{"compound": "RbLiTe", "space_group": "P63/mmc", "method": "DFT (PBE)", "net magnetic moment [μB per formula unit]": 0.00}
{"compound": "AlBaGeH", "space_group": "P3m1", "method": "HSE06 hybrid DFT", "net magnetic moment per f.u. [μB]": 0.00}
{"compound": "La2Th4Tc9Os3", "space_group": "R-3m", "method": "DFT (PBE)", "magnetic moment [μB per formula unit]": 0.00}
{"compound": "BiSbTe₄Tl₂", "space_group": "R3̄m", "method": "r²SCAN+rVV10", "total magnetic moment [μB per formula unit]": 0.00}
{"compound": "Cr₂Ga₄Sc", "space_group": "I4/mmm", "method": "DFT (PBEsol)", "net moment [μB/formula unit]": 0.40}
{"compound": "Al₂LiPd", "space_group": "Fm3̄m", "method": "r2SCAN meta-GGA", "magnetic moment [μB per formula unit]": 0.00}
{"compound": "Dy₄Ge₄InNi₂", "space_group": "C2/m", "method": "DFT (PBE)", "remark": "4f moments left out", "net magnetic moment [μB per formula unit]": 0.00}
{"compound": "OsTe₂Ti₆", "space_group": "P6̄2m", "method": "r²SCAN+rVV10", "magnetic moment [μB/formula unit]": 0.00}